## WCoIrRh in I-4m2, tetragonal
r²SCAN results
lowest optical phonon at the zone centre (negative if imaginary): 131.4 cm⁻¹

## BaMg2Ag2 in I4/mmm, tetragonal
HSE results
lowest optical phonon at the zone centre (negative if imaginary): 76.54 cm⁻¹

## Ba3Lu4O9 in R3, rhombohedral, applied [1-100]–[0001] shear of +0.75%
r²SCAN results
lowest optical phonon at the zone centre (negative if imaginary): 33.89 cm⁻¹
mean electronic relative permittivity: 4.011
long-wavelength refractive index (mean over directions): 2.003

## ScCu4Au in F-43m, on the lattice of ScNi4Au
GGA-PBEsol results
lowest optical phonon at the zone centre (negative if imaginary): 105.6 cm⁻¹

## VPt5 in Cmmm, orthorhombic
PET-OMat-S (machine-learned potential) results
lowest optical phonon at the zone centre (negative if imaginary): 88.30 cm⁻¹

## post-perovskite MgGeO3 in Cmcm, orthorhombic, ε_biax = +2% in the (010) plane, all other strains zero
GGA-PBEsol results
lowest optical phonon at the zone centre (negative if imaginary): 91.16 cm⁻¹
mean electronic relative permittivity: 4.151
long-wavelength refractive index (mean over directions): 2.037
measured: unstrained MgGeO3 (phase not stated): refractive index = 1.759 (at 589 nm, greatest principal value)

## Cs3CuF6 in P-1, triclinic, under 4 GPa pressure
GGA-PBEsol results
lowest optical phonon at the zone centre (negative if imaginary): 46.63 cm⁻¹

## CoCuSn8 in C222, on the lattice of CuPtSn8
SevenNet-l3i5 (machine-learned potential) results
lowest optical phonon at the zone centre (negative if imaginary): 32.08 cm⁻¹

## ordered TaGe0.25Sn0.75 in P-43m, cubic
r²SCAN results
lowest optical phonon at the zone centre (negative if imaginary): -46.46 cm⁻¹

## Mg2GaPN4 in Pmn21, -1.6% biaxial strain in the (001) plane
GGA-PBEsol results
lowest optical phonon at the zone centre (negative if imaginary): 148.5 cm⁻¹
mean electronic relative permittivity: 4.677
long-wavelength refractive index (mean over directions): 2.163

## Ta2WRu3 in Amm2
GGA-PBEsol results
lowest optical phonon at the zone centre (negative if imaginary): 85.03 cm⁻¹

## TiHfC2 in R-3m
HSE results
lowest optical phonon at the zone centre (negative if imaginary): 198.3 cm⁻¹